Computed values

Q: What does r2SCAN+rVV10 give for triclinic Co1 Se6 Ta2 (space group No. 2)?
A: The cell volume (Z = 1) is 197.6 Å³.

Q: What does r2SCAN meta-GGA give for monoclinic As1 C2 U2 (space group No. 12)?
A: The cell volume is 177.5 Å³ and the number of atoms in the cell is 10.